Simulation summary

## Cd4SnS5 (cadmium tin sulfide) [I4/mmm, tetragonal]
r²SCAN results
conventional cell volume (Z = 2): 421.6 Å³

## SAt [P-1]
PET-MAD-S 1.6+D3(BJ) (machine-learned potential) results
conventional cell volume: 149.4 Å³
number of formula units Z: 2